formula	symmetry	system	method	remark	formation energy [eV per atom]	experimental value
LiMgPdCd	F-43m	-	r2SCAN	-	-0.46	-
Ba4(O2)Br6	Cmc21	-	r²SCAN+rVV10	-	-2.44	-
Ba5PHF8	P4mm	-	r²SCAN+rVV10	-	-3.55	-
SnSi3	P-4m2	-	optB88-vdW	-	0.13	-
Mo2S3Se	P21/m	-	LDA	doubtful: it includes the strain energy of another functional's geometry	-1.00	-
NaInSe2	R-3m	-	LDA	doubtful: it includes the strain energy of another functional's geometry	-0.81	-
NiFeO(AsO4)	Pnma	-	r²SCAN+U	-	-1.49	-
CoPdH2	R-3m	-	r2SCAN	-	0.03	-
CuZrTaS5	Cmc21	-	r²SCAN+rVV10	-	-1.20	-
W2O3N2	P2/c	-	r2SCAN	-	-1.40	-
LiGa4VO8	C2/m	-	r²SCAN+U	-	-2.28	-
LiSb3O8	P2	-	HSE06	-	-1.48	-
Cs2Ga2As2O7	Imm2	-	r²SCAN+rVV10	-	-1.88	-
Sr2(BH4)I3	P3m1	-	r2SCAN	-	-1.08	-
Mg2Nb3F15	P2/m	-	r2SCAN	-	-3.31	-
Hg2NbCl7	Cc	-	r2SCAN	-	-1.18	-
Mn2Ga	P6/mmm	-	PBE	-	0.01	-
As4O3S3	R-3	-	r²SCAN+D4	-	-0.65	-
Ti2PdNiSi4	Pm	-	AM05	doubtful: it includes the strain energy of another functional's geometry	-0.54	-
Li4Rh2PbAs	I-42d	no spin	r2SCAN	-	-0.48	-
VMo2B6	R-3m	-	r2SCAN	doubtful: it includes the strain energy of another functional's geometry	-0.42	-
MnSiO3	C2221	-	r²SCAN+U	-	-2.64	MnSiO3 (P-1): formation enthalpy = -301.3 kcal/mol (298 K)
Na3Li2CoF8	R-3m	-	PBE+U	-	-2.80	-
CuBe2InTe4	I-42m	-	r2SCAN	-	-0.38	-